Computed values

Calculations on TaMoIr10 (space group C2/m) with PBEsol yield a conventional cell volume of 344.1 Å³ and a number of atoms in the cell of 24.